## monoclinic double perovskite La2MgHfO6
DFT-r2SCAN results
vibrational free energy at 50 K: 58 meV per atom
vibrational free energy at 100 K: 56 meV per atom
vibrational free energy at 200 K: 45 meV per atom
vibrational free energy at 298 K: 26 meV per atom
vibrational free energy at 600 K: -70 meV per atom
vibrational free energy at 1000 K: -253 meV per atom

## orthorhombic ordered InSb0.75P0.25 [#25]
r²SCAN+rVV10 results
modulus of rigidity: 24 GPa
Young's modulus: 63 GPa

## HgCd3Te4 [I-42m], interstitial Te
r²SCAN+rVV10 with HSE06 band edges results
PL FWHM (300 K, electron capture, initial charge +1): 0.23 eV

## hexagonal Ti3BeB5 [#189]
DFT-r2SCAN results
E_f: -0.96 eV atom⁻¹

## monoclinic Sr2PtP [#11]
r²SCAN+rVV10 results
electric field gradient Vzz at P: -2.94 ×10²¹ V/m²
quadrupole asymmetry parameter for phosphorus: 0.27

## SrBi2O4(100) (C2/m)/Ga4GeO8(001) (C2/m) heterointerface
r²SCAN+rVV10 with HSE06 band edges results
valence band lineup (SrBi2O4 measured from Ga4GeO8): 3.02 eV
conduction band lineup (SrBi2O4 measured from Ga4GeO8): 2.31 eV

## tetragonal Cd3BeSe4 [#121]
r²SCAN, quasi-harmonic to first order results
mean linear thermal expansion coefficient at 300 K from r2SCAN: 6.7 10⁻⁶/K
mean αL (r²SCAN, 300–1000 K): 7.4 10⁻⁶/K
r2SCAN-calculated mean Grüneisen constant at 300 K: 0.75
isochoric temperature derivative of pressure at 300 K from r2SCAN: 1.14 MPa/K

## TiIr6Ga5 [Immm]
DFT-r2SCAN results
ħω_p: 4.03 eV
root-mean-square Fermi velocity: 5.62 ×10⁵ m/s
product of resistivity and mean free path: 17.8 ×10⁻¹⁶ Ω m²
ωp,min: 2.78 eV
max. plasma freq.: 5.59 eV
resistivity scaling figure of merit ρλ for the best axis: 9.50 ×10⁻¹⁶ Ω m²